Computed values

We ran r2SCAN meta-GGA on O5 Si2 Sr1 (space group Cmce) and found that its specific heat at 300 K is 0.587 J/(g K). We ran r2SCAN meta-GGA on CuAl3P2Se2 (space group P-4m2) and found that its specific heat at 300 K is 0.480 J/(g K).